Simulation summary

## Cr$_8$GaTa$_3$ (P3m1, trigonal)
vdW-DF3-opt2 results
density of states within about 0.4 eV of the Fermi level: 0.835 states/eV per atom

## BeCdSSe (R3m)
DFT (r2SCAN) results
remark: without LO-TO splitting
highest zone-center phonon: 524 cm-1

## cubic NdSe(100) grown on tetragonal CdSiAs$_2$(110), lattice match 2
r2SCAN+rVV10 results
remark: this method failed a lab check: work of separation
work of separation: 1.29 J/m²

## Zr2Ge (I4/mcm)
hybrid DFT (HSE06) results
volume: 19.9 Å³/atom

## CaLaNi$_2$ (Amm2, orthorhombic)
DFT (r2SCAN) results
colour CIELAB (L*): 78
colour CIELAB (a*): 0.00
colour CIELAB (b*): 0.00
colour CIELAB (C*): 0.00

## anatase TiO2 (I41/amd)
r2SCANh results
computed least direct gap: 3.74 eV
density: 3.91 g/cm³
energy above competing phases: -156 meV/atom
experiment: smallest direct gap 3.5 eV (anatase), density 3.84 g/cm³ (anatase, specific gravity)

## MoS$_3$SeW (Cm, monoclinic), nanosheet, 1 layer
MACE-MPA-0+D3(BJ) (machine-learned potential) results
cleavage energy: 0.51 J/m2

## CuO$_3$Y (R$\bar{3}$c, rhombohedral)
MACE-MPA-0 (machine-learned potential) results
remark: doubtful: the cell is unstable against strain in DFT
elastic constant C11: 139.4 GPa
elastic constant C12: 303.7 GPa
elastic constant C13: 114.7 GPa
elastic constant C33: 241.1 GPa
elastic constant C44: 44.80 GPa